## TiPd2Zn2In (P-3m1)
r²SCAN results
avg. Bader charge (Ti): 1.37 e
avg. Bader charge (Pd): -0.90 e
avg. Bader charge (Zn): 0.11 e
avg. Bader charge (In): 0.21 e

## LaP₂Pt₇Sb₂ (I4/mmm, #139)
r²SCAN results
avg. Bader charge (La): 1.56 e
avg. Bader charge (Pt): -0.50 e
avg. Bader charge (Sb): 0.64 e
avg. Bader charge (P): 0.34 e

## Cl₆LiRb₂Sc (Fm3̄m, #225)
r2SCAN+rVV10 results
avg. Bader charge (Rb): 0.88 e
avg. Bader charge (Li): 0.92 e
avg. Bader charge (Sc): 2.02 e
avg. Bader charge (Cl): -0.78 e

## Fe2Ir3 (R-3m)
r²SCAN results
avg. Bader charge (Fe): 0.60 e
avg. Bader charge (Ir): -0.40 e

## CoO₆PoZn₂ (C2/c, #15)
r2SCAN+U results
avg. Bader charge (Zn): 1.36 e
avg. Bader charge (Co): 1.45 e
avg. Bader charge (Po): 2.95 e
avg. Bader charge (O): -1.18 e

## AlHf₅Sn₂ (I4/mcm, #140)
r²SCAN results
avg. Bader charge (Hf): 0.91 e
avg. Bader charge (Al): -1.27 e
avg. Bader charge (Sn): -1.65 e

## Fe₃Ga₄V₉ (Pm, #6)
r²SCAN results
avg. Bader charge (V): 0.55 e
avg. Bader charge (Fe): -0.48 e
avg. Bader charge (Ga): -0.87 e

## Cl₉CuMn₂Rb₃ (C2/m, #12)
r2SCAN+U results
avg. Bader charge (Rb): 0.88 e
avg. Bader charge (Cu): 1.00 e
avg. Bader charge (Mn): 1.48 e
avg. Bader charge (Cl): -0.73 e

## LaPt3Au9 (C2/m)
r²SCAN results
avg. Bader charge (La): 1.88 e
avg. Bader charge (Pt): -0.23 e
avg. Bader charge (Au): -0.13 e

## YV2Co10 (Immm)
r²SCAN results
avg. Bader charge (Y): 1.66 e
avg. Bader charge (V): 0.84 e
avg. Bader charge (Co): -0.33 e

## Mn2RhPd (Cmmm)
r²SCAN results
avg. Bader charge (Mn): 0.77 e
avg. Bader charge (Rh): -0.82 e
avg. Bader charge (Pd): -0.73 e

## Co₅Cu (Amm2, #38)
r²SCAN results
avg. Bader charge (Co): 0.02 e
avg. Bader charge (Cu): -0.12 e

## Mg2Ir3Ge (R-3m)
r²SCAN results
avg. Bader charge (Mg): 1.65 e
avg. Bader charge (Ir): -1.22 e
avg. Bader charge (Ge): 0.38 e

## CaCl₈Cs₃Rb₃ (R3̄m, #166)
r2SCAN+rVV10 results
avg. Bader charge (Cs): 0.86 e
avg. Bader charge (Rb): 0.86 e
avg. Bader charge (Ca): 1.60 e
avg. Bader charge (Cl): -0.85 e

## C16H12AgClN2O4S (P-1)
r2SCAN+rVV10 results
avg. Bader charge (Ag): 0.66 e
avg. Bader charge (C): 0.11 e
avg. Bader charge (O): -1.04 e
avg. Bader charge (N): -1.32 e
avg. Bader charge (H): 0.09 e
avg. Bader charge (S): 0.01 e

## C₆H₂₁Cl₃N₂ (P2₁, #4)
r2SCAN+rVV10 results
avg. Bader charge (C): 0.24 e
avg. Bader charge (H): 0.13 e
avg. Bader charge (N): -1.10 e
avg. Bader charge (Cl): -0.67 e